First-principles data

Pb2Sn3Se6 (space group C2/m) | r2SCAN+rVV10 | formation energy relative to the convex hull 68 meV per atom | cohesive energy 3.45 eV atom⁻¹ | DOS at the Fermi level 0.15 per eV per atom | unenhanced Sommerfeld coefficient γ 3.8 mJ/(mol K²) | calculated density 6.48 g/cm³ | ΔE_f with SOC -0.432 eV atom⁻¹
Sc2Pd2Sn(100) surface (space group P4/mbm), 3.7 Å slab | PBEsol+DMFT | electronic specific-heat coefficient γ 4.875 mJ/(mol K²)
amorphous Si93Ca7 oxynitride with 18% N | r2SCAN+rVV10 (remark: a learned potential made the glass) | vibrational entropy (300 K) 1.61 k_B per atom | ZPVE 104 meV per atom
Cs2CuCrSe4 (space group Fddd) | r2SCAN+rVV10 | formation energy relative to the convex hull 44 meV per atom | cohesive energy 3.43 eV atom⁻¹ | DOS at the Fermi level 0.51 per eV per atom | unenhanced Sommerfeld coefficient γ 9.60 mJ/(mol K²) | calculated density 4.64 g/cm³
diiron boride (Fe2B) (space group I4/mcm), under an applied pressure of 4.5 GPa | PBEsol+DMFT | electronic specific-heat coefficient γ 33.69 mJ/(mol K²); vs experimental value: Fe2B (I4/mcm) at ambient pressure: Sommerfeld coefficient = 10.641 mJ/(mol K²)
V2Fe (space group I4/mmm) | PBEsol+DMFT | electronic specific-heat coefficient γ 15.939 mJ/(mol K²)
HfNbGe2 (space group P-6m2), under an applied pressure of 5 GPa | PBEsol+DMFT | electronic specific-heat coefficient γ 5.220 mJ/(mol K²)
Heusler TaCo2Al, -1.5% uniaxial strain parallel to [110] | PBEsol+DMFT | electronic specific-heat coefficient γ 20.028 mJ/(mol K²)
Pd8Au2Te (space group C2/m) | PBEsol+DMFT | electronic specific-heat coefficient γ 11.07 mJ/(mol K²)
Hf3MnAl3Ge2 (space group P-62m) | DFT (r2SCAN) | formation energy relative to the convex hull 60 meV per atom | cohesive energy 5.04 eV atom⁻¹ | DOS at the Fermi level 0.36 per eV per atom | unenhanced Sommerfeld coefficient γ 7.56 mJ/(mol K²) | calculated density 9.05 g/cm³ | ΔE_f with SOC -0.502 eV atom⁻¹
Fe2CrCSn (space group P4/mmm), -1.5% uniaxial strain parallel to [001] | PBEsol+DMFT | electronic specific-heat coefficient γ 96.20 mJ/(mol K²)
Fe12PdPt3 (space group Im-3m) | PBEsol+DMFT | electronic specific-heat coefficient γ 343.8 mJ/(mol K²)
ordered Zr2In0.5Al0.5 (space group C2/m) | DFT (r2SCAN) | formation energy relative to the convex hull 76 meV per atom | cohesive energy 5.11 eV atom⁻¹ | DOS at the Fermi level 0.57 per eV per atom | unenhanced Sommerfeld coefficient γ 4.02 mJ/(mol K²) | calculated density 6.48 g/cm³
YCu3Ti4O12 (space group Im-3) | r2SCAN+U | formation energy relative to the convex hull 35 meV per atom | DOS at the Fermi level 0.28 per eV per atom | unenhanced Sommerfeld coefficient γ 13.4 mJ/(mol K²) | calculated density 5.41 g/cm³
Ti2ZnIn (space group I4/mmm) | DFT (r2SCAN) | formation energy relative to the convex hull 0.0 meV per atom | cohesive energy 3.59 eV atom⁻¹ | DOS at the Fermi level 0.27 per eV per atom | unenhanced Sommerfeld coefficient γ 2.52 mJ/(mol K²) | calculated density 6.61 g/cm³
ZrNi6P4 (space group P-6m2) | PBEsol+DMFT | electronic specific-heat coefficient γ 17.18 mJ/(mol K²)
La2Ir4AuSb3 (space group P-4m2) | DFT (r2SCAN) | formation energy relative to the convex hull 64 meV per atom | cohesive energy 5.40 eV atom⁻¹ | DOS at the Fermi level 0.31 per eV per atom | unenhanced Sommerfeld coefficient γ 7.4 mJ/(mol K²) | calculated density 12.49 g/cm³ | ΔE_f with SOC -0.645 eV atom⁻¹
NiAuIn4 (space group P4/mmm) | DFT-PBEsol | isotropically averaged linear thermal expansion coefficient (TEC) at 300 K 15.28 10⁻⁶/K | average Grüneisen parameter at 300 K 2.025 | heat capacity at constant pressure (300 K) 151.14 J/(mol K) | entropy at 298.15 K 255.06 J/(mol K)
Ti3Co2Zn (space group P4/mmm) | DFT (r2SCAN) | formation energy relative to the convex hull 26 meV per atom | cohesive energy 4.50 eV atom⁻¹ | DOS at the Fermi level 0.49 per eV per atom | unenhanced Sommerfeld coefficient γ 6.84 mJ/(mol K²) | calculated density 6.46 g/cm³
Ca3Au4 (space group R-3) | DFT (r2SCAN) | formation energy relative to the convex hull 2 meV per atom | cohesive energy 3.67 eV atom⁻¹ | DOS at the Fermi level 0.37 per eV per atom | unenhanced Sommerfeld coefficient γ 6.16 mJ/(mol K²) | calculated density 9.29 g/cm³ | ΔE_f with SOC -0.813 eV atom⁻¹
orthorhombic calcium silicon nitride (CaSiN2) | DFT (r2SCAN) | vibrational entropy at 50 K 3.2 J/(mol K) | vibrational entropy at 100 K 13.2 J/(mol K) | vibrational entropy at 200 K 37.6 J/(mol K) | vibrational entropy at 298 K 60.8 J/(mol K) | vibrational entropy at 600 K 115.2 J/(mol K) | vibrational entropy at 1000 K 162.4 J/(mol K)
CaCu2O2 (space group Pnma), element: Ca | r2SCAN+U, harmonic | ω_upper/ω_lower of the lowest-lying phonon gap (r2SCAN+U, 1 if none) 1.22 | zero-point energy (r2SCAN+U) 50.5 meV per atom | vibrational entropy at 298 K (r2SCAN+U) 136.0 J/(mol K) | r2SCAN+U calcium phonon band center 215 cm-1 | r2SCAN+U mean force constant of Ca 132 N/m | square root of the one-axis MSD of calcium atoms at 0 K calculated with r²SCAN+U 0.0506 Å
ditantalum boride (Ta2B) (space group I4/mcm) | DFT (r2SCAN) | formation energy relative to the convex hull 33 meV per atom | cohesive energy 7.95 eV atom⁻¹ | DOS at the Fermi level 0.44 per eV per atom | unenhanced Sommerfeld coefficient γ 3.09 mJ/(mol K²) | calculated density 15.19 g/cm³ | ΔE_f with SOC -0.593 eV atom⁻¹; vs experimental value: Sommerfeld coefficient = 5.76 mJ/(mol K²) (traces of γ-TaB), density = 15.21 g/cm³ (tetragonal, theoretical density)
VFePdPt (space group I-4m2) | DFT (r2SCAN) | formation energy relative to the convex hull 62 meV per atom | cohesive energy 5.13 eV atom⁻¹ | DOS at the Fermi level 0.63 per eV per atom | unenhanced Sommerfeld coefficient γ 5.96 mJ/(mol K²) | calculated density 12.05 g/cm³ | ΔE_f with SOC -0.341 eV atom⁻¹